DFT results

| Formula | Symmetry | System | Theory | Result | expt. |
|---|---|---|---|---|---|
| tetragonal intermetallic Ni₃Pt | I4/mmm, No. 139 | - | r2SCAN+SOC | magnetic anisotropy constant 3.52 MJ/m³; magnetic anisotropy energy 0.35 meV per magnetic atom; magnetic anisotropy field 13 T; magnetic hardness parameter 3.07; bound on the energy product 94 kJ/m³; spin magnetisation 0.69 T | Ni0.75Pt0.25 (alloy): saturation moment per atom = 0.44 μB |
| C21H14N4 | P-1 | - | r2SCAN+rVV10 | electron mass (at 10° from [01−1]) 6.2 m_e; electron mass (at 14° from [1−1−1]) 7.9 m_e; electron mass (at 23° from [110]) 12 m_e | - |
| rhombohedral CsCaN₃O₆ | R3, No. 146 | - | DFT-HSE06 | volume 16.0 Å³/atom | - |
| Zn5In2S8 | I-4m2 | electrons | r2SCAN+SOC | Seebeck coefficient at 600 K (doping 1e+18 per cm³) -381 μV/K; Seebeck coefficient at 600 K (doping 1e+19 per cm³) -193 μV/K; Seebeck coefficient at 600 K (doping 1e+20 per cm³) -64 μV/K | - |